| crystal | symmetry | method | result |
|---|---|---|---|
| Mg3Se2S | Immm | r2SCAN meta-GGA | energy above the hull (EAH) 18 meV/atom; cohesive energy 3.71 eV per atom; crystallographic density Dx 3.73 g/cm3 |
| AgGaCl4 | I-4 | r2SCAN+rVV10 | valence-band separation Ev1 − Ev2 0.00 eV |
| Ti3VIr2 | P-3m1 | r2SCAN + spin-orbit coupling | Ir orbital magnetic moment (spin quantization axis along c) 0.010 μ_B |
| RhTaO4 | P2/c | r2SCAN meta-GGA | CBM effective mass 0.71 m₀ |